First-principles data

r2SCAN+rVV10 with HSE06 band edges gives HfSSe on WS2 a conduction band offset E_c(HfSSe) − E_c(WS2) of -0.973 eV.